Mn2GeO4 (I-4)
functional: r2SCAN+U
net magnetic moment per formula unit: 0.00 μB

VCuAl2 (P4/mmm)
functional: r2SCAN
net moment: 0.00 μB/formula unit

MnZn6 (Cmmm)
functional: mBEEF
remark: another spin order may be lower
magnetic moment: 3.18 μB/formula unit

chalcopyrite InGaP2
functional: HSE06
net magnetic moment per formula unit: 0.00 μB

MgInCl3 (R-3)
functional: r2SCAN+rVV10
net magnetic moment: 0.00 μB/formula unit

Sr3CaF8 (Pm-3m)
functional: r2SCAN
magnetic moment: 0.00 μB/formula unit

MnFeF5 (Ima2)
functional: r2SCAN+U
net magnetic moment per formula unit: 0.00 μB

Gd2AuAs2 (P63/mmc)
functional: r2SCAN
magnetic moment per formula unit: 0.00 μB